Computed values

CdNa$_{2}$S$_{2}$ (C2/c, no. 15) was studied in DFT-r2SCAN, where its density equals 3.05 g/cm^3, its signed distance to the hull of all other phases (positive above) equals 31 meV/atom and its atomisation energy per atom equals 2.91 eV per atom.